orthorhombic NaAgSe [#67] by DFT-PBEsol → unit cell volume (12 atoms) 321.0 Å³
Sr3NbN3 [Cmcm] by DFT (r2SCAN) → volume of the unit cell 564.4 Å³, number of atoms in the cell 28
trigonal Cs₂TaI₆ [#164] by MACE-MPA-0 (machine-learned potential) → unit-cell volume 422.4 Å³, number of formula units Z 1
tetragonal CdZn₃Te₄ [#115] by DFT (r2SCAN) → conventional cell volume 241.2 Å³, number of formula units Z 1
zinc selenide by DFT (r2SCAN) → volume of the unit cell (Z = 4) 181.8 Å³
plattnerite (lead dioxide) by DFT (r2SCAN) → unit cell volume 84.60 Å³, number of formula units Z 2
monoclinic AgAu₂Cu₂ [#12] by DFT-PBEsol → unit cell volume (10 atoms) 147.9 Å³
β-HgS [F-43m] by DFT-PBE → unit cell volume (8 atoms) 216.0 Å³
BaMg2LaCu [P4/mmm] by DFT (r2SCAN) → unit cell volume 154.6 Å³, number of formula units Z 1
trigonal Hg₃Zn₃SSe₅ [#156] by DFT-PBEsol → unit cell volume (Z = 1) 300.1 Å³
reedmergnerite (NaSi₃BO₈) by vdW-DF2 → cell volume (26 atoms) 306.5 Å³
rhombohedral AuGaSSe [#160] by PBE+D3(BJ) → conventional cell volume (hexagonal axes, Z = 3) 280.7 Å³, volume per atom 23.39 Å³
cubic Ra₂LaAsO₆ [#225] by DFT-PBEsol → unit cell volume 603.2 Å³, number of formula units Z 4, volume per atom 15.08 Å³
monoclinic SnSiO₄ [#5] by DFT-PBE → volume of the conventional unit cell 446.5 Å³, number of formula units Z 4
tetragonal Ti₃Mn₂ [#139] by DFT (r2SCAN) → unit cell volume 142.8 Å³, number of atoms in the cell 10
tetragonal Nd₄GeTe₃ [#139] by DFT (r2SCAN) → unit cell volume (16 atoms) 503.0 Å³
rhombohedral Sc₄S₃ [#166] by rVV10 → volume of the conventional unit cell (hexagonal axes, Z = 3) 406.0 Å³
monoclinic Bi₃InTe₆ [#12] by r²SCAN+rVV10 → unit cell volume 1366 Å³, number of atoms in the cell 40
tetragonal ScAuAg [#107] by DFT-PBEsol → volume of the unit cell 107.3 Å³, number of atoms in the cell 6
tetragonal Co₂PdF₆ [#136] by r²SCAN+U → conventional cell volume (Z = 2) 224.6 Å³
orthorhombic MoFe [#67] by PET-OMat-S (machine-learned potential) → unit cell volume 110.4 Å³, number of atoms in the cell 8
tetragonal LiLa₂AuO₂S₂ [#115] by TM → unit-cell volume (8 atoms) 141.0 Å³, volume per atom 17.62 Å³
hexagonal gold(I) chloride [#186] by DFT-PBEsol → unit cell volume (4 atoms) 87.30 Å³
orthorhombic ordered Zr₀.₂₅Hf₀.₅Ti₀.₂₅O₂ [#21] by DFT-PBE → volume of the conventional unit cell 327.5 Å³, number of atoms in the cell 24